Computed values

- wurtzite zinc oxide, Mo on the Zn site, Δμ at the growth limit of lowest defect ΔHf: r2SCAN with HSE06 band edges (remark: further charges may be stable) formation energy with the Fermi level at midgap -0.10 eV
- platinum trifluoride (space group R-3, rhombohedral): r²SCAN shear elastic modulus 17.5 GPa, Young's modulus 46.2 GPa, transverse contraction ratio 0.32, crystallographic density Dx 7.83 g cm⁻³, bulk modulus −V(∂P/∂V) 41.6 GPa, universal anisotropy index A^U 3.9
- ThNi2(0001) on CaO(100): r2SCAN+rVV10 minimum distance across the interface d_min 1.90 angstrom, dipole-induced potential shift at the interface 2.52 eV
- Cu2RuO5 (space group P4mm): HSE calculated bandgap energy 3.17 eV
- Be2CdZnSe4 (space group Amm2, orthorhombic): GGA-PBEsol hole effective mass mh* harmonically averaged over directions 0.322 mₑ, isotropic shear modulus μ (Hill approximation) 30.94 GPa, isotropic Young's modulus in the Voigt–Reuss–Hill (VRH) scheme 80.44 GPa, ν_VRH 0.300, longitudinal sound velocity vl (polycrystalline) 4.602 km/s
- Ga4Al2O9 (space group P-3c1, trigonal): r²SCAN phonon free energy Fph(50 K) 79 meV atom⁻¹, phonon free energy Fph(100 K) 78 meV atom⁻¹, phonon free energy Fph(200 K) 73 meV atom⁻¹, phonon free energy Fph(298 K) 61 meV atom⁻¹, phonon free energy Fph(600 K) -7 meV atom⁻¹, phonon free energy Fph(1000 K) -153 meV atom⁻¹
- Li2AgIn8 (space group P4/mmm, tetragonal): r²SCAN imaginary part of the interband dielectric function at 3 eV 6.7, imaginary part of the interband dielectric function at 5 eV 2.1
- SrAg2Al2 (space group I4/mmm, tetragonal): r²SCAN Sr 4d partial density of states at the Fermi level per eV per Sr atom 0.62, Ag 4d partial density of states at the Fermi level per eV per Ag atom 0.067, Al 3p partial density of states at the Fermi level per eV per Al atom 0.64